Simulation summary

At the r2SCAN+U level, CaPbFeGaO5 (space group P212121) shows a total spin moment of 0.00 μB per formula unit.
At the r2SCANh level, Mg23Zn8SnS32 (space group P-42m) shows a total spin moment of 0.00 μB per formula unit.
According to DFT-PBE, cubic LuSF (space group P2₁3) has a total spin moment of 0.00 μB per formula unit.
According to DFT (r2SCAN), tetragonal LuRuSi₃ (space group I4mm) has a total spin moment of 0.00 μB per formula unit.
At the DFT (LDA) level, cubic Rb₂MnFeC₆N₆ (space group Fm-3m) (remark: another spin order may be lower) shows a total spin moment of 5.00 μB per formula unit.
According to LDA+U, gamma-dinickel orthosilicate (remark: other calculations of this phase find no net moment) has a total spin moment of 4.00 μB per formula unit.
According to r2SCAN+U, monoclinic OsVF₈ (space group C2/m) (remark: the magnetic order is undecided) has a total spin moment of 0.00 μB per formula unit.
At the AM05+U+SOC level, tetragonal UPTe (space group P4/nmm) (remark: another spin order may be lower) shows a total spin moment of 1.46 μB per formula unit.
At the r2SCAN+rVV10 level, Cu2Ni3S4 (space group P-3m1) shows a total spin moment of 0.00 μB per formula unit.
At the DFT-PBE level, monoclinic V₂FeNiSb₈ (space group P2/m) shows a total spin moment of 0.01 μB per formula unit.
According to r2SCAN+rVV10, GdIrGe (space group Pnma) has a total spin moment of 0.00 μB per formula unit.
According to hybrid DFT (HSE06), Cu5O2(AsO4)2 (space group P-1) has a total spin moment of 0.00 μB per formula unit.